DFT results

| compound | space group | system | method | remark | result |
|---|---|---|---|---|---|
| Hg3La3Sb4 | I-43d | - | PET-OMat-S (machine-learned potential) | - | average volume per atom 29 A^3/atom |
| TiHf2Sr3O9 | P-3m1 | - | DFT-r2SCAN | - | m* of holes parallel to the (001) plane 2.0 m_0; hole eff. mass (c direction) 2.0 m_0 |
| SnGaAgTe4 | I-4 | - | r2SCAN and r2SCAN+rVV10 | signs depend on the cell's orientation | electronic contribution to the electro-optic coefficient r41 -6.83 pm/V; electronic contribution to the electro-optic coefficient r63 -7.11 pm/V; electronic contribution to the electro-optic coefficient r51 2.16 pm/V; electronic contribution to the electro-optic coefficient r13 2.25 pm/V |
| AgZr4 | C2/m | - | DFT-PBEsol | - | average volume per atom 21 A^3/atom |
| ThOTe | P4/nmm | - | DFT-r2SCAN | - | in-plane electron effective mass m*_ab 0.34 m_0; electron effective mass m_e* along the c direction 9.2 m_0 |
| C2/m Ga4GeO8(001) on R-3m CuCrO2(1-102) | - | - | r2SCAN+rVV10 with HSE06 band edges | - | VBM of the film relative to the substrate -2.26 eV; CBM of the film relative to the substrate -1.27 eV |
| KNbF6 | P42/mcm | - | DFT-r2SCAN | - | bulk modulus B_0 22 GPa |
| Ru2LaAlGe2 | P4mm | - | r2SCAN+rVV10 | - | formation energy from the elements -0.5 eV/atom |
| SnGe2Si4 | Imm2 | neutral missing silicon atom (v_Si) (site 7 of 8), 28-atom cell, from the pure elements | DFT-PBEsol | - | defect formation enthalpy ΔH_f 1.9 eV |
| Pr3Rh2Sn7 | Cmmm | - | DFT-r2SCAN | - | mass per unit volume 8.00 g/cc; energy above the lowest-energy combination of other phases 8 meV per atom; density of states at the Fermi level 0.48 per eV per atom |
| wolframite-type WMgO4 | - | at 300 K | DFT-r2SCAN | - | frequency ω at which the normalized cumulative κ_L reaches 50% 73 cm-1; frequency ω at which the normalized cumulative κ_L reaches 90% 289 cm-1 |
| LiC5H3O2N4·2H2O | P1 | holes | HSE06 + SOC | The holes are so heavy that they may hop rather than move in bands, which the calculation assumes | Seebeck coefficient at 900 K and a carrier concentration of 1e+18 cm⁻³ 787 μV K⁻¹; Seebeck coefficient at 900 K and a carrier concentration of 1e+19 cm⁻³ 588 μV K⁻¹; Seebeck coefficient at 900 K and a carrier concentration of 1e+20 cm⁻³ 389 μV K⁻¹; Seebeck coefficient at 900 K and a carrier concentration of 1e+21 cm⁻³ 185 μV K⁻¹ |
| InHg2AgSe4 | Cm | holes | r2SCAN + SOC | The undoped crystal's own electrons and holes change the coefficient by 10 μV/K or more up to 10¹⁹ per cm³ at 300 K, up to 10²⁰ at 600 K and up to 10²⁰ at 900 K, and the second set's often at heavier doping and lower temperature too. Those values, of which some even have their sign reversed, hang on the gap, and on giving electrons and holes the same relaxation time. r2SCAN usually makes a gap too narrow. HSE06 gives these bands a gap of 0.23 eV | Seebeck coefficient at 600 K and a carrier concentration of 1e+18 cm⁻³ -32 μV K⁻¹; Seebeck coefficient at 600 K and a carrier concentration of 1e+19 cm⁻³ 8 μV K⁻¹; Seebeck coefficient at 600 K and a carrier concentration of 1e+20 cm⁻³ 154 μV K⁻¹; Seebeck coefficient at 600 K and a carrier concentration of 1e+21 cm⁻³ 63 μV K⁻¹ |
| Pt5Fe | C2/m | - | DFT-r2SCAN | - | shear elastic modulus 84.0 GPa; elastic modulus 227 GPa; ν 0.35; mass per unit volume 19.1 g/cc; bulk modulus −V(∂P/∂V) 251 GPa; elastic anisotropy (universal index) 0.48 |
| In2MgSr | Fm-3m | - | optPBE-vdW | - | average volume per atom 28 A^3/atom |
| TeSO5 | P-1 | - | r2SCAN+rVV10 | - | mean Bader atomic volume of tellurium 15.5 Å3; mean Bader atomic volume of sulfur 3.5 Å3; mean Bader atomic volume of oxygen 14.8 Å3 |